Q: What does r2SCAN give for CmSb5O12 (R-3m)?
A: The energy above hull (E_hull) is 5 meV atom⁻¹, the E_coh per atom is 4.63 eV per atom, the mass density is 6.96 g/cm³, the total magnetic moment is 7 μB per formula unit and the formation energy with SOC is -1.803 eV per atom.

Q: What does r2SCAN give for LiHgGaF₆ (P-31c)?
A: The energy above hull (E_hull) is 0.0 meV atom⁻¹, the E_coh per atom is 3.68 eV per atom, the mass density is 5.88 g/cm³ and the formation energy with SOC is -2.544 eV per atom.